DFT results

formula & space group & functional & vibrational heat capacity Cv at 298 K from r2SCAN+U harmonic phonons [J/(mol K)] \\
\hline
CaMnO2 & R-3m & harmonic phonons (r2SCAN+U, with PBE+U's Born charges) & 84.4 \\
LiNi3O4 & C2/m & r2SCAN+U, harmonic, at constant volume & 156.0 \\